Computed values

Within GGA-PBEsol, Tl at the In position (TlIn) in Mg6InSn (No. 123) (1-in-8 replacement) is found to have a substitution energy of 0.1 eV.
Al at the Sn position (AlSn) (next to 3 S and 3 Te) in Pb4Sn3S2Te5 (No. 1) (1-in-6 replacement) was studied in r²SCAN, where its substitution energy equals -0.3 eV.
Pd at the Au position (PdAu) in Au12Ge (No. 204) (1-in-24 replacement) was studied in MS-B86bl (remark: doubtful: it includes the strain energy of another functional's geometry), where its substitution energy equals -0.5 eV.
Zr substituting for In in GdInO3 (P63cm) (1 in 6) was studied in GGA-PBEsol, where its substitution energy equals -4.1 eV.
Within PET-OMat-S (machine-learned potential), Al at the Ni position (AlNi) in NiAgCu2 (No. 123) (1-in-8 replacement) is found to have a substitution energy of -1.2 eV.
Bi at the Pt position (BiPt) (site 1 of 2) in TiPt3S8 (No. 164) (1-in-12 replacement) was studied in rVV10, where its substitution energy equals 1.5 eV.
Tl at the Hg position (TlHg) in stannite-type Cu2HgGeTe4 (1-in-4 replacement) was studied in PET-OMat-S+D3(BJ) (machine-learned potential), where its substitution energy equals 0.3 eV.
I at the Te position (ITe) in 1T-silicon ditelluride (No. 164) (1-in-36 replacement) was studied in mBEEF (remark: doubtful: it includes the strain energy of another functional's geometry), where its substitution energy equals -0.5 eV.
Pb at the In position (PbIn) (site 2 of 4) in In4GaAlSb6 (No. 25) (1-in-8 replacement) was studied in vdW-DF2 (remark: doubtful: it includes the strain energy of another functional's geometry), where its substitution energy equals 0.1 eV.
Lu at the Ba position (LuBa) (next to 12 Ba) in Ba3Sr (No. 187) (1-in-27 replacement) was studied in r²SCAN, where its substitution energy equals 1.1 eV.
Within GGA-PBEsol, Cl at the S position (ClS) (4-fold site) in LaScNiS3 (No. 11) (1-in-12 replacement) is found to have a substitution energy of 0.7 eV.
Within OFR2, Sc at the Ca position (ScCa) in CaCu3S3 (No. 148) (1-in-8 replacement) (remark: doubtful: it includes the strain energy of another functional's geometry) is found to have a substitution energy of -0.4 eV.